Simulation summary

Q: What does r2SCAN give for Mn1 Pt1 Zn2 in Fm-3m?
A: The E_above_hull is 37 meV/atom, the atomisation energy per atom is 3.42 eV per atom, the DOS at E_F is 0.30 per eV per atom, the bare linear specific-heat coefficient γ_b is 2.80 mJ/(mol K²), the D_calc is 11.24 g/cm3 and the ΔH_f (incl. SOC) is -0.443 eV per atom.

Task: estimate the r2SCAN result for Al1 Ca2 P3 Pt7 in I-4m2.
Answer: E_above_hull 0.0 meV/atom, atomisation energy per atom 5.45 eV per atom, DOS at E_F 0.30 per eV per atom, bare linear specific-heat coefficient γ_b 9.2 mJ/(mol K²), D_calc 11.99 g/cm3 and ΔH_f (incl. SOC) -0.981 eV per atom

Q: What does r2SCAN give for silver arsenide (Ag3As) in I4/mmm?
A: The E_above_hull is 102 meV/atom, the atomisation energy per atom is 2.77 eV per atom, the DOS at E_F is 0.26 per eV per atom, the bare linear specific-heat coefficient γ_b is 2.44 mJ/(mol K²) and the D_calc is 9.29 g/cm3.

Task: estimate the r2SCAN result for Fe6 Ge2 P1 in P-62m.
Answer: E_above_hull 48 meV/atom, atomisation energy per atom 4.46 eV per atom, DOS at E_F 0.50 per eV per atom, bare linear specific-heat coefficient γ_b 10.71 mJ/(mol K²) and D_calc 7.88 g/cm3

Q: What does r2SCAN give for Ca1 Ga1 Pd4 Zn2 in R-3m?
A: The E_above_hull is 109 meV/atom, the atomisation energy per atom is 3.63 eV per atom, the DOS at E_F is 0.44 per eV per atom, the bare linear specific-heat coefficient γ_b is 8.24 mJ/(mol K²) and the D_calc is 8.33 g/cm3.

Q: What does r2SCAN give for Ir1 Sc1 Si3 in I4mm?
A: The E_above_hull is 108 meV/atom, the atomisation energy per atom is 5.69 eV per atom, the DOS at E_F is 0.27 per eV per atom, the bare linear specific-heat coefficient γ_b is 3.15 mJ/(mol K²), the D_calc is 6.60 g/cm3 and the ΔH_f (incl. SOC) is -0.650 eV per atom.

Q: What does r2SCAN give for Cr3 Ir3 Rh2 in Immm?
A: The E_above_hull is 16 meV/atom, the atomisation energy per atom is 5.54 eV per atom, the DOS at E_F is 0.71 per eV per atom, the bare linear specific-heat coefficient γ_b is 13.36 mJ/(mol K²), the D_calc is 14.27 g/cm3 and the ΔH_f (incl. SOC) is -0.203 eV per atom.

Task: estimate the r2SCAN result for Cu1 Pd1 Y2 in P4/mmm.
Answer: E_above_hull 41 meV/atom, atomisation energy per atom 4.61 eV per atom, DOS at E_F 0.69 per eV per atom, bare linear specific-heat coefficient γ_b 6.56 mJ/(mol K²) and D_calc 6.84 g/cm3

Q: What does r2SCAN give for Ir1 Ru3 in Pmm2?
A: The E_above_hull is 12 meV/atom, the atomisation energy per atom is 6.55 eV per atom, the DOS at E_F is 0.78 per eV per atom, the bare linear specific-heat coefficient γ_b is 7.32 mJ/(mol K²), the D_calc is 15.06 g/cm3 and the ΔH_f (incl. SOC) is -0.049 eV per atom.

Task: estimate the r2SCAN result for Al1 Pt4 Si3 Sr2 in P-4m2.
Answer: E_above_hull 47 meV/atom, atomisation energy per atom 5.40 eV per atom, DOS at E_F 0.51 per eV per atom, bare linear specific-heat coefficient γ_b 12.0 mJ/(mol K²), D_calc 9.53 g/cm3 and ΔH_f (incl. SOC) -0.989 eV per atom

Q: What does r2SCAN give for Ag7Se in Fm-3m?
A: The E_above_hull is 97 meV/atom, the atomisation energy per atom is 2.78 eV per atom, the DOS at E_F is 0.22 per eV per atom, the bare linear specific-heat coefficient γ_b is 4.24 mJ/(mol K²) and the D_calc is 9.70 g/cm3.

Task: estimate the r2SCAN+U+rVV10 result for RbTl3Mn2Cl9 in P-3m1.
Answer: E_above_hull 86 meV/atom, DOS at E_F 0.15 per eV per atom, bare linear specific-heat coefficient γ_b 5.2 mJ/(mol K²), D_calc 4.22 g/cm3 and ΔH_f (incl. SOC) -1.373 eV per atom